DFT results

[r2SCAN+U] CaW₂O₆ (#12): rms atomic displacement of calcium per Cartesian direction at 298 K = 0.090 Å, rms atomic displacement of tungsten per Cartesian direction at 298 K = 0.073 Å, rms atomic displacement of oxygen per Cartesian direction at 298 K = 0.089 Å
[r²SCAN] lithium sodalite (Li₄Al₃Si₃O₁₂Cl): rms atomic displacement of lithium per Cartesian direction at 298 K = 0.121 Å, rms atomic displacement of aluminum per Cartesian direction at 298 K = 0.076 Å, rms atomic displacement of silicon per Cartesian direction at 298 K = 0.072 Å, rms atomic displacement of oxygen per Cartesian direction at 298 K = 0.089 Å, rms atomic displacement of chlorine per Cartesian direction at 298 K = 0.137 Å